Calculated properties

According to DFT-r2SCAN, monoclinic CuAsOSe (space group P2₁, monoclinic) has an isochoric molar heat capacity at 50 K of 33.6 J/(mol K), an isochoric molar heat capacity at 100 K of 58.8 J/(mol K), an isochoric molar heat capacity at 200 K of 79.6 J/(mol K), an isochoric molar heat capacity at 298 K of 88.0 J/(mol K), an isochoric molar heat capacity at 600 K of 96.4 J/(mol K) and an isochoric molar heat capacity at 1000 K of 98.4 J/(mol K).

At the DFT-r2SCAN level, monoclinic RhLi₄SbO₆ (space group C2, monoclinic) shows an isochoric molar heat capacity at 50 K of 18 J/(mol K), an isochoric molar heat capacity at 100 K of 72 J/(mol K), an isochoric molar heat capacity at 200 K of 173 J/(mol K), an isochoric molar heat capacity at 298 K of 226 J/(mol K), an isochoric molar heat capacity at 600 K of 277 J/(mol K) and an isochoric molar heat capacity at 1000 K of 292 J/(mol K).

According to r²SCAN+rVV10, HfSe3 (space group P21/m) has an isochoric molar heat capacity at 50 K of 36.0 J/(mol K), an isochoric molar heat capacity at 100 K of 69.6 J/(mol K), an isochoric molar heat capacity at 200 K of 90.0 J/(mol K), an isochoric molar heat capacity at 298 K of 95.2 J/(mol K), an isochoric molar heat capacity at 600 K of 98.4 J/(mol K) and an isochoric molar heat capacity at 1000 K of 99.2 J/(mol K).

At the r²SCAN+U level, trigonal FeCaTeO₆ (space group P312, trigonal) (remark: Force constants that were fitted to randomly displaced supercells do give a clearly imaginary mode, which these waves may have missed) shows an isochoric molar heat capacity at 50 K of 20.7 J/(mol K), an isochoric molar heat capacity at 100 K of 63.0 J/(mol K), an isochoric molar heat capacity at 200 K of 128.7 J/(mol K), an isochoric molar heat capacity at 298 K of 166.5 J/(mol K), an isochoric molar heat capacity at 600 K of 206.1 J/(mol K) and an isochoric molar heat capacity at 1000 K of 217.8 J/(mol K).

According to DFT-r2SCAN, orthorhombic AlZnON (space group Pmc2₁, orthorhombic) has an isochoric molar heat capacity at 50 K of 8.4 J/(mol K), an isochoric molar heat capacity at 100 K of 24.8 J/(mol K), an isochoric molar heat capacity at 200 K of 52.0 J/(mol K), an isochoric molar heat capacity at 298 K of 69.6 J/(mol K), an isochoric molar heat capacity at 600 K of 90.0 J/(mol K) and an isochoric molar heat capacity at 1000 K of 96.0 J/(mol K).

At the r²SCAN+U level, orthorhombic PdCoCuO₄ (space group Imma, orthorhombic) shows an isochoric molar heat capacity at 50 K of 14.7 J/(mol K), an isochoric molar heat capacity at 100 K of 43.4 J/(mol K), an isochoric molar heat capacity at 200 K of 95.9 J/(mol K), an isochoric molar heat capacity at 298 K of 128.1 J/(mol K), an isochoric molar heat capacity at 600 K of 160.3 J/(mol K) and an isochoric molar heat capacity at 1000 K of 169.4 J/(mol K).

At the DFT-r2SCAN level, antiperovskite InNd₃N shows an isochoric molar heat capacity at 50 K of 54.5 J/(mol K), an isochoric molar heat capacity at 100 K of 87.5 J/(mol K), an isochoric molar heat capacity at 200 K of 110.0 J/(mol K), an isochoric molar heat capacity at 298 K of 117.0 J/(mol K), an isochoric molar heat capacity at 600 K of 122.5 J/(mol K) and an isochoric molar heat capacity at 1000 K of 124.0 J/(mol K).

According to DFT-r2SCAN, hexagonal BaGeSi₃O₉ (space group P6̄c2, hexagonal) has an isochoric molar heat capacity at 50 K of 34 J/(mol K), an isochoric molar heat capacity at 100 K of 85 J/(mol K), an isochoric molar heat capacity at 200 K of 169 J/(mol K), an isochoric molar heat capacity at 298 K of 225 J/(mol K), an isochoric molar heat capacity at 600 K of 302 J/(mol K) and an isochoric molar heat capacity at 1000 K of 330 J/(mol K).

According to DFT-r2SCAN, monoclinic Cs₂HPO₄·2H₂O (space group P2₁/c, monoclinic) has an isochoric molar heat capacity at 50 K of 71 J/(mol K), an isochoric molar heat capacity at 100 K of 116 J/(mol K), an isochoric molar heat capacity at 200 K of 164 J/(mol K), an isochoric molar heat capacity at 298 K of 199 J/(mol K), an isochoric molar heat capacity at 600 K of 260 J/(mol K) and an isochoric molar heat capacity at 1000 K of 295 J/(mol K).

At the r²SCAN+rVV10 level, trigonal ordered Mg₀.₂Zn₀.₈Te (space group P3m1, trigonal) shows an isochoric molar heat capacity at 50 K of 20.6 J/(mol K), an isochoric molar heat capacity at 100 K of 36.0 J/(mol K), an isochoric molar heat capacity at 200 K of 45.4 J/(mol K), an isochoric molar heat capacity at 298 K of 47.8 J/(mol K), an isochoric molar heat capacity at 600 K of 49.4 J/(mol K) and an isochoric molar heat capacity at 1000 K of 49.6 J/(mol K).

At the DFT-r2SCAN level, hexagonal Mo₂K₃O₇Br (space group P6₃/mmc, hexagonal) shows an isochoric molar heat capacity at 50 K of 109 J/(mol K), an isochoric molar heat capacity at 100 K of 177 J/(mol K), an isochoric molar heat capacity at 200 K of 235 J/(mol K), an isochoric molar heat capacity at 298 K of 263 J/(mol K), an isochoric molar heat capacity at 600 K of 302 J/(mol K) and an isochoric molar heat capacity at 1000 K of 315 J/(mol K).

At the DFT-r2SCAN level, Ti3Cu3O (space group Fd-3m) shows an isochoric molar heat capacity at 50 K of 28.7 J/(mol K), an isochoric molar heat capacity at 100 K of 84.7 J/(mol K), an isochoric molar heat capacity at 200 K of 137.2 J/(mol K), an isochoric molar heat capacity at 298 K of 154.7 J/(mol K), an isochoric molar heat capacity at 600 K of 169.4 J/(mol K) and an isochoric molar heat capacity at 1000 K of 172.9 J/(mol K).

At the DFT-r2SCAN level, Zn3V2O8 (space group Cmce) shows an isochoric molar heat capacity at 50 K of 36 J/(mol K), an isochoric molar heat capacity at 100 K of 107 J/(mol K), an isochoric molar heat capacity at 200 K of 198 J/(mol K), an isochoric molar heat capacity at 298 K of 244 J/(mol K), an isochoric molar heat capacity at 600 K of 298 J/(mol K) and an isochoric molar heat capacity at 1000 K of 313 J/(mol K).

At the DFT-r2SCAN level, tetragonal Mo₂EuTlO₈ (space group P4/nnc, tetragonal) shows an isochoric molar heat capacity at 50 K of 67 J/(mol K), an isochoric molar heat capacity at 100 K of 130 J/(mol K), an isochoric molar heat capacity at 200 K of 197 J/(mol K), an isochoric molar heat capacity at 298 K of 232 J/(mol K), an isochoric molar heat capacity at 600 K of 275 J/(mol K) and an isochoric molar heat capacity at 1000 K of 289 J/(mol K).

At the r²SCAN+rVV10 level, stannite-type SnHgCu₂Te₄ shows an isochoric molar heat capacity at 50 K of 97.6 J/(mol K), an isochoric molar heat capacity at 100 K of 157.6 J/(mol K), an isochoric molar heat capacity at 200 K of 187.2 J/(mol K), an isochoric molar heat capacity at 298 K of 193.6 J/(mol K), an isochoric molar heat capacity at 600 K of 198.4 J/(mol K) and an isochoric molar heat capacity at 1000 K of 199.2 J/(mol K).

According to r²SCAN+rVV10, tetragonal AlGaSrTe₄ (space group P4/nbm, tetragonal) has an isochoric molar heat capacity at 50 K of 81.9 J/(mol K), an isochoric molar heat capacity at 100 K of 128.8 J/(mol K), an isochoric molar heat capacity at 200 K of 158.9 J/(mol K), an isochoric molar heat capacity at 298 K of 166.6 J/(mol K), an isochoric molar heat capacity at 600 K of 172.9 J/(mol K) and an isochoric molar heat capacity at 1000 K of 173.6 J/(mol K).